[r²SCAN] Ba5Mg4Zn in P4/mmm: shear modulus = 12.0 GPa, Young's modulus = 29.3 GPa, Poisson ratio = 0.22, density = 3.51 g/cm³, hydrostatic bulk modulus = 17.6 GPa, universal anisotropy index = 1.2
[r²SCAN] rhombohedral Y4NiS3 in R-3m: volume = 22 Å³ per atom
[r²SCAN] cubic BaAlBr6 in Fm-3m, at a pressure of 6 GPa: lattice constant a = 10.60 Å, density = 3.586 g/cm³, mean distance to the nearest neighbour = 2.447 Å, shortest distance from Br to its first shell of neighbours = 2.379 Å, longest distance from Br to its first shell of neighbours = 2.379 Å, change in volume = -17.71 %
[MS-B86bl] tetragonal SrY2Ag2Au in I4mm: density of states within about 0.4 eV of the Fermi level = 0.668 states/eV per atom